First-principles data

Hf2NbIn (Cmmm) by HSEsol → volume of the unit cell (8 atoms) 163.8 Å³, volume per atom 20.48 Å³
HfNi4Y (F-43m, cubic) by SevenNet-0 (machine-learned potential) → volume of the unit cell (Z = 4) 347.5 Å³